Computed values

Hf3V4P4 [Immm, #71]; r2SCAN meta-GGA; average QTAIM charge of Hf: 1.50 e; average QTAIM charge of V: 0.73 e; average QTAIM charge of P: -1.85 e